DFT results

Formula; Space group; Method; Remark; RPBE electric double-layer capacitance [μF/cm²]; Potential of zero charge (RPBE) [V]
Pd-Sn compound Pd₅Sn; Cmme, no. 67; RPBE; on (110); 15.6; 0.05